r2SCAN meta-GGA gives Ca2Mg3Pt2 (C2/m) a convex hull distance ΔE_hull of 26 meV atom⁻¹, a cohesive energy of 3.69 eV/atom, a DOS(EF) of 0.47 per eV per atom, a bare linear specific-heat coefficient γb of 7.70 mJ/(mol K²), a density of 5.79 g/cc and a formation energy with SOC of -0.712 eV/atom. r2SCAN meta-GGA gives Rb2Al2SnSi (P4mm) a convex hull distance ΔE_hull of 46 meV atom⁻¹, a cohesive energy of 2.90 eV/atom, a DOS(EF) of 0.16 per eV per atom, a bare linear specific-heat coefficient γb of 2.22 mJ/(mol K²), a density of 3.48 g/cc and a formation energy with SOC of -0.137 eV/atom. r2SCAN meta-GGA gives MnMoV6 (P4/mmm) a convex hull distance ΔE_hull of 45 meV atom⁻¹, a cohesive energy of 4.67 eV/atom, a DOS(EF) of 1.11 per eV per atom, a bare linear specific-heat coefficient γb of 20.96 mJ/(mol K²) and a density of 7.12 g/cc. r2SCAN meta-GGA predicts that EuNaO2 (C2/c) has a convex hull distance ΔE_hull of 0.0 meV atom⁻¹, a cohesive energy of 4.81 eV/atom, a DOS(EF) of 0.06 per eV per atom, a bare linear specific-heat coefficient γb of 0.52 mJ/(mol K²) and a density of 5.96 g/cc.